Simulation summary

1L-In2Se3-tet/1L-PtSeTe by r2SCAN+rVV10 with HSE06 band edges → CBM of In$_2$Se$_3$-tet relative to PtSeTe -0.267 eV